First-principles data

Formula; Space group; Method; Result
KF₂; C2; r2SCAN meta-GGA; "unit cell volume 439.7 Å³; number of atoms in the cell 24"
Hf2CrMoN2; Amm2; GGA-PBEsol; "unit cell volume (12 atoms) 154.2 Å³; volume per atom 12.85 Å³"
Pd₂Pt₆In; C2/m; r2SCAN meta-GGA; unit cell volume (Z = 2) 280.4 Å³
Rh₃Sb₂S₂; I2₁3; r2SCAN meta-GGA; "unit cell volume 524.7 Å³; number of formula units Z 4"
LaPt₃; I4₁/amd; r2SCAN meta-GGA; unit cell volume (Z = 8) 682.2 Å³
Co₃PtCu₈Al₂; Pm; MACE-MPA-0 (machine-learned potential); "unit cell volume 174.9 Å³; number of atoms in the cell 14"
Mg₄Ag₁₅Sn; P4/mmm; r2SCAN meta-GGA; unit cell volume (20 atoms) 354.6 Å³
Ta₂AgCo₃Ni₂; Cmmm; HSE06 hybrid DFT; "unit cell volume 201.0 Å³; number of formula units Z 2"
CsLiNpCl6; P-31c; r²SCAN+rVV10; "unit cell volume 599.6 Å³; number of formula units Z 2; volume per atom 33.31 Å³"
InGaS3; R3c; GGA-PBE; "unit cell volume (hexagonal axes) 622.0 Å³; number of atoms in the cell 30"
CrTi₂N₃; P3̄m1; MACE-MPA-0 (machine-learned potential); "unit cell volume 54.60 Å³; number of atoms in the cell 6"
Re₉Al₈Si₁₀; I4mm; GGA-PBEsol; "unit cell volume 721.4 Å³; number of atoms in the cell 54; volume per atom 13.36 Å³"
Ga₅NAs₂Sb₂; R3m; MACE-MPA-0 (machine-learned potential); unit cell volume (hexagonal axes, 30 atoms) 715.2 Å³
Hf₂Zr₃Pb; P6̄m2; PET-OMat-S (machine-learned potential); unit cell volume (Z = 1) 141.5 Å³
Al₃BSb₂As₂; Pmm2; GGA-PBEsol; "unit cell volume 186.4 Å³; number of formula units Z 1"
ThNF; R3̄m; SevenNet-0 (machine-learned potential); unit cell volume (hexagonal axes, Z = 6) 284.6 Å³
GeBiSbS₄; I4̄m2; GGA-PBEsol; unit cell volume (14 atoms) 323.8 Å³
rocksalt BaSe; -; MACE-MPA-0 (machine-learned potential); "unit cell volume (Z = 4) 296.6 Å³; volume per atom 37.08 Å³"
MgGe₂SnO₅; P3m1; r²SCAN+rVV10; unit cell volume (Z = 1) 133.1 Å³
cubic inverse perovskite Sr₃GeO; -; r²SCAN+D3(BJ); unit cell volume (Z = 1) 127.1 Å³
Zr₂IrSi₂; Immm; r2SCAN meta-GGA; unit cell volume (10 atoms) 167.4 Å³
Sr₂BaPbS₄; P2/m; r2SCAN meta-GGA; "unit cell volume (Z = 1) 230.2 Å³; volume per atom 28.78 Å³"
CaLa₃Y₂Se₆; C2/m; r²SCAN+rVV10; unit cell volume (24 atoms) 625.7 Å³
BaPdSn2; Cmcm; GGA-PBEsol; "unit cell volume 434.2 Å³; number of formula units Z 4"